Computed values

formula  space group  experiment  method  result
chalcopyrite CuGaS2  I-42d  a = 5.36, c = 10.49 Å (tetragonal), density 4.35 g/cm³ (chalcopyrite)  DFT-PBEsol  unit cell dimension a 5.284 angstrom; c-axis lattice parameter 10.48 angstrom; density 4.480 g/cm³; mean nearest-neighbor separation 2.276 angstrom
RbLiMnSe$_2$  I$\bar{4}$m2, tetragonal  -  r2SCAN+rVV10  formation energy -1.31 eV per atom
Ni$_7$SnP$_2$  I4/mmm, tetragonal  -  DFT-r2SCAN  density 8.17 g/cm³; decomposition energy (negative if stable) 6 meV atom⁻¹; cohesive energy E$_c$ 4.67 eV per atom; DOS at the Fermi level 0.58 per eV per atom
tetragonal RuO$_2$(101)/rhombohedral Ti$_5$Al$_2$C$_3$(0001) junction  -  -  r2SCAN+rVV10  interfacial work of separation 5.61 J/m²; shortest distance across the interface 1.91 angstrom; contact potential difference Φ(RuO$_2$) − Φ(Ti$_5$Al$_2$C$_3$) 0.474 eV